Calculated properties

* Pt$_{3}$Ca$_{2}$Si in #166: HSE06 lowest optical phonon frequency at Γ (imaginary shown as negative) 75.05 cm-1
* bismuth selenobromide in #186, +1.5% biaxial strain parallel to (0001): HSE06+D3 lowest optical phonon frequency at Γ (imaginary shown as negative) 15.79 cm-1